{"formula": "RbLiCu2Cl4", "sg": "I222", "xc": "AFQMC on cohesion (with the RPA's size correction)", "cohesive energy by AFQMC [eV per atom]": 3.32, "share of the cohesive energy that comes from correlation [%]": 33}
{"formula": "BaCa2Sb2", "sg": "P-3m1", "xc": "AFQMC on cohesion (with the RPA's size correction)", "cohesive energy by AFQMC [eV per atom]": 3.44, "share of the cohesive energy that comes from correlation [%]": 37}
{"formula": "SrMg2P2", "sg": "P-3m1", "xc": "AFQMC on cohesion (with the RPA's size correction)", "cohesive energy by AFQMC [eV per atom]": 3.511, "share of the cohesive energy that comes from correlation [%]": 38}